DFT results

AlTa2W5 (space group Pm) / HSE03 / cell volume 129.8 Å³ / number of formula units Z 1
Y3Ge2 (space group P4/mbm) / r2SCAN+D3(BJ) / cell volume 241.2 Å³ / number of atoms in the cell 10 / volume per atom 24.12 Å³
Ag2HBr (space group P4/nmm) / PBE / cell volume 158.3 Å³ / number of formula units Z 2
cubic Ti2C / PBE / cell volume (Z = 16) 643.6 Å³
rock-salt PbSe (space group Fm-3m) / WC / cell volume 231.4 Å³ / number of formula units Z 4
TiGe (space group P63/mmc) / PBEsol / cell volume 83.41 Å³ / number of formula units Z 2
Zr2AlGe (space group P21/m) / r2SCAN / cell volume (8 atoms) 153.9 Å³ / volume per atom 19.24 Å³
V2PtC (space group R3m) / HSE06 / cell volume (hexagonal axes, Z = 3) 137.7 Å³
Rb2Co3Ga13 (space group Amm2) / r2SCAN+rVV10 / cell volume 695.5 Å³ / number of atoms in the cell 36
Al7P6As (space group R3m) / PET-MAD-S 1.6 (machine-learned potential) / cell volume (hexagonal axes, 42 atoms) 875.5 Å³
Ge3SiO8 (space group C2) / PBEsol / cell volume 350.7 Å³ / number of atoms in the cell 24
B2 ScCd (space group Pm-3m) / PBEsol / cell volume 42.35 Å³ / number of formula units Z 1
Bi7Si (space group Pm-3m) / PET-OMat-S (machine-learned potential) / cell volume 266.6 Å³ / number of formula units Z 1 / volume per atom 33.32 Å³
Cd2V2O7 (space group C2/m) / PET-OMAD-S (machine-learned potential) / cell volume (Z = 2) 307.6 Å³
PbCdTe2 (space group R-3m) / PBEsol / cell volume (hexagonal axes) 361.3 Å³ / number of atoms in the cell 12 / volume per atom 30.11 Å³
laitakarite (Bi4Se3) (space group R-3m) / PBEsol / cell volume (hexagonal axes) 621.8 Å³ / number of formula units Z 3 / volume per atom 29.61 Å³
HfV2O6 (space group Pbcn) / r2SCAN+U / cell volume 363.6 Å³ / number of atoms in the cell 36 / volume per atom 10.10 Å³
HfZr3Ge4Sb4 (space group I4mm) / r2SCAN / cell volume 505.6 Å³ / number of atoms in the cell 24
TaMo4N5 (space group Amm2) / r2SCAN / cell volume 204.4 Å³ / number of formula units Z 2
SrSnS3 (space group Pnma) / HSE06+D3 / cell volume 432.6 Å³ / number of formula units Z 4 / volume per atom 21.63 Å³
Ga4AlIn3P8 (space group R3m) / PBE / cell volume (hexagonal axes) 1105 Å³ / number of formula units Z 3
Cu2CdO2 (space group C222) / HSE06 / cell volume 146.9 Å³ / number of formula units Z 2
Y3InO6 (space group Ia-3) / r2SCAN+rVV10 / cell volume 1151 Å³ / number of formula units Z 8
BaLaPSe (space group R3m) / HSE06 / cell volume (hexagonal axes) 381.8 Å³ / number of atoms in the cell 12
FeCo6Al5 (space group Cmmm) / r2SCAN / cell volume 273.1 Å³ / number of formula units Z 2 / volume per atom 11.38 Å³
SnPtS4 (space group Imma) / PET-MAD-S 1.6 (machine-learned potential) / cell volume (Z = 4) 537.7 Å³
Au5SnAs2 (space group Immm) / r2SCAN / cell volume 319.4 Å³ / number of atoms in the cell 16
Ca3CuGe2 (space group Pnma) / r2SCAN / cell volume (Z = 4) 592.3 Å³
Ta3V2BeSi3 (space group Pnma) / r2SCAN / cell volume (Z = 4) 502.2 Å³
Cu2InAlSeS3 (space group P1) / r2SCAN / cell volume 164.2 Å³ / number of atoms in the cell 8
TiPt2Al4 (space group R-3m) / PBEsol / cell volume (hexagonal axes, 21 atoms) 327.9 Å³ / volume per atom 15.62 Å³
Zn2Cd3Hg3Se2Te6 (space group P1) / r2SCAN / cell volume (16 atoms) 513.2 Å³